Formula; Space group; Case; Method; Remark; Result
LaTiAlGe2; I-4m2; -; DFT (PBEsol); -; mean atomic volume 19.7 Å³ per atom
CoRh3; P-6m2; -; DFT (r2SCAN); -; "Fermi-level DOS projected onto Co 3d orbitals (per eV per Co atom) 0.75; Fermi-level DOS projected onto Rh 4d orbitals (per eV per Rh atom) 1.15"
Ba3CrN3; P63/m; electrons; r2SCAN + SOC; The undoped crystal's own electrons and holes change the coefficient by 10 μV/K or more up to 10²⁰ per cm³ at 300 K, up to 10²¹ at 600 K and up to 10²¹ at 900 K, and the second set's often at heavier doping and lower temperature too. Those values hang on the overlap, and on giving electrons and holes the same relaxation time. r2SCAN can close a real gap. HSE06 gives these bands no gap; "thermoelectric power at 300 K and a carrier density of 1e+18 cm⁻³ -14 μV K⁻¹; thermoelectric power at 300 K and a carrier density of 1e+19 cm⁻³ -13 μV K⁻¹; thermoelectric power at 300 K and a carrier density of 1e+20 cm⁻³ -12 μV K⁻¹; thermoelectric power at 300 K and a carrier density of 1e+21 cm⁻³ 0 μV K⁻¹"
ordered Mg0.75Cd0.25O; Cmmm; -; PET-OMat-S (machine-learned potential); -; bulk elastic modulus 144 GPa
BeTe; P-3m1; -; r2SCAN+D3(BJ); -; "softest optical mode frequency at q = 0 (negative if unstable) 44.25 cm⁻¹; mean phonon thermal conductivity κph at a temperature of 300 K 20.83 W/m·K; κph(300 K) perpendicular to the c axis 30.10 W/m·K; lattice contribution to the c-axis thermal conductivity at 300 K 2.308 W/m·K; average κL at 300 K (isotopically pure) 22.63 W/m·K"
Zr4CoGe3; Pm; -; DFT (r2SCAN); -; largest sphere-integrated spin magnetic moment 1.41 μB
AgZn2GaTe4; I-42m; -; r2SCAN+rVV10; -; "vibrational free energy F_vib at T = 50 K 21 meV/atom; vibrational free energy F_vib at T = 100 K 15 meV/atom; vibrational free energy F_vib at T = 200 K -13 meV/atom; vibrational free energy F_vib at T = 298 K -51 meV/atom; vibrational free energy F_vib at T = 600 K -214 meV/atom; vibrational free energy F_vib at T = 1000 K -489 meV/atom"
ScRh2Ga; Fm-3m; -; DFT (r2SCAN); -; "second-order elastic constant C11 299 GPa; second-order elastic constant C12 123 GPa; second-order elastic constant C44 91.6 GPa"
Ga-1212 Sr2EuCu2GaO7; -; at 300 K; DFT (r2SCAN); -; "wavenumber below which modes carry 50% of the heat in a polycrystal with 100 nm grains 74 cm⁻¹; wavenumber below which modes carry 90% of the heat in a polycrystal with 100 nm grains 327 cm⁻¹"
Au3SbS3; R3c; -; r2SCAN + SOC; -; "spin splitting ΔEVB 6 meV; valence-band linear Rashba/Dresselhaus spin-splitting coefficient 0.18 eV Å; conduction-band spin splitting 49 meV"
Bi2As; Imma; (051) facet; r2SCAN+rVV10; -; surface formation energy 0.25 J m-2
Pd3(AsO4)2; P-1; at 300 K; DFT (r2SCAN); -; "median heat-carrier speed in the least thermally conductive direction 1.3 km/s; median lifetime of heat-carrying phonons along the direction of lowest thermal conductivity 23 ps"
Zr2B; R-3m; -; vdW-DF3-opt2; -; formation energy -0.49 eV atom⁻¹
YScAg4; P4/mmm; -; DFT (r2SCAN); -; "real dielectric function ε1(633 nm) 1.7; imaginary part of the dielectric function at 633 nm 18"
AgBiZrS4; Imma; -; DFT (r2SCAN); -; "second-order elastic constant C11 99.2 GPa; second-order elastic constant C12 38.3 GPa; second-order elastic constant C13 46.7 GPa; second-order elastic constant C22 89.2 GPa; second-order elastic constant C23 59.4 GPa; second-order elastic constant C33 93.7 GPa"
molybdenite (MoS2); P6_3/mmc; -; r2SCAN+rVV10; -; "molybdenum phonon band centre 247 cm⁻¹; sulfur phonon band centre 321 cm⁻¹"